First-principles data

amorphous (ZnO)₀.₈₂₄(In₂O₃)₀.₀₇(SiO₂)₀.₁₀₇ by r2SCAN+rVV10 (remark: a learned potential made the glass) → site-averaged In Born charge 3.11 e, site-averaged O Born charge -2.00 e, site-averaged Si Born charge 3.17 e, site-averaged Zn Born charge 2.09 e
CaCl₄CsCu [P2₁/m, No. 11] by r2SCAN+rVV10 → volume per atom 26.6 Å³ per atom
C₆H₁₈Cl₂N₂O₂ [P-1, No. 2] by r2SCAN+rVV10 → electron effective mass m* 1.60 m_e
FePt₆Zn [P4/mmm, No. 123] by r²SCAN → real part ε1 of the complex permittivity for 633 nm light -12, ε2 at 633 nm 33
CdSb₂Si [I-42d, No. 122], negative charge carriers (e⁻) by HSE06 + SOC → maximum PF/τ at 300 K with a Seebeck coefficient of at least 100 μV/K in magnitude 13 ×10¹⁰ W/(m K² s), maximum PF/τ at 600 K with a Seebeck coefficient of at least 100 μV/K in magnitude 44 ×10¹⁰ W/(m K² s)
La3Sb2P [Fddd] by r2SCAN+rVV10 → DOS at EF with SOC 0.09 per eV per atom
Cs₂IN₃ [P4/mbm, No. 127] by r2SCAN+rVV10 → calculated min. direct gap (incl. SOC) 4.40 eV
HT-clinoenstatite magnesium metasilicate, magnesium-site cobalt (Co(Mg)), Wyckoff position 4e at (0, 0.1, 0.25) by r2SCAN with HSE06 band edges (remark: further charges may be stable) → ZPL (e⁻ capture at q = +1) 4.62 eV, Franck–Condon shift for electron capture at charge +1 0.92 eV, mean phonon energy Eph for capture of an electron by the +1 charge state 93 meV, lower bound on the Huang–Rhys factor S for electron capture in charge state +1 9.8, classical nonradiative multiphonon (NMP) barrier for electron capture in charge state +1 3.75 eV, vertical emission energy for radiative electron capture by the +1 state 3.71 eV